First-principles data

We ran r2SCAN with HSE06 band edges on the H interstitial (H_i) in Nb2O14S3 (space group No. 33) and found that its (0/+) thermodynamic transition level above the valence band edge is 3.69 eV, its (0/+) thermodynamic transition level below the conduction band edge is 1.05 eV, its (−/0) thermodynamic transition level above the valence band edge is 4.57 eV and its (−/0) thermodynamic transition level below the conduction band edge is 0.18 eV.
We ran r2SCAN with HSE06 band edges on a Ru-on-Mg antisite (Ru_Mg) in RuMg2LiH7 (space group No. 194) (remark: further charges may be stable) and found that its (0/+) thermodynamic transition level above the valence band edge is 1.98 eV, its (0/+) thermodynamic transition level below the conduction band edge is 2.57 eV, its (−/0) thermodynamic transition level above the valence band edge is 3.22 eV, its (−/0) thermodynamic transition level below the conduction band edge is 1.32 eV, its (2−/−) thermodynamic transition level above the valence band edge is 3.48 eV and its (2−/−) thermodynamic transition level below the conduction band edge is 1.06 eV.
When a Mo interstitial (Mo_i) in MoTeO6 (space group No. 148) is calculated with r2SCAN with HSE06 band edges (remark: further charges may be stable), the (2+/4+) thermodynamic transition level above the valence band edge is 2.67 eV and the (2+/4+) thermodynamic transition level below the conduction band edge is 0.21 eV.
We ran r2SCAN with HSE06 band edges on Sb substituting for Sn (Sb_Sn) in SnBaF6 (space group No. 148) and found that its (−/+) thermodynamic transition level above the valence band edge is 5.62 eV and its (−/+) thermodynamic transition level below the conduction band edge is 2.23 eV.
We ran HSE06 on Se on In's site in amorphous InGaZnO4 (mean over sites) (remark: this method failed its lab check; a learned potential made the glass) and found that its (+/2+) thermodynamic transition level above the valence band edge is 0.48 eV, its (+/2+) thermodynamic transition level below the conduction band edge is 2.21 eV and its (+/3+) thermodynamic transition level below the conduction band edge is 1.80 eV.
When Mg substituting for Er (Mg_Er) in HfEr2S5 (space group No. 62) is calculated with HSE06 (remark: further charges may be stable; 4f levels left out), the (−/0) thermodynamic transition level above the valence band edge is 0.02 eV and the (−/0) thermodynamic transition level below the conduction band edge is 2.05 eV.
When F substituting for O (F_O) in CdAg2O4 (space group No. 88) is calculated with HSE06 (remark: further charges may be stable), the (0/+) thermodynamic transition level above the valence band edge is 1.54 eV, the (0/+) thermodynamic transition level below the conduction band edge is 0.61 eV, the (−/0) thermodynamic transition level above the valence band edge is 1.93 eV and the (−/0) thermodynamic transition level below the conduction band edge is 0.22 eV.
When Li substituting for Hg (Li_Hg) in HgCu2SiTe2S2 (space group No. 5) is calculated with HSE06, the (−/0) thermodynamic transition level above the valence band edge is 0.02 eV and the (−/0) thermodynamic transition level below the conduction band edge is 0.99 eV.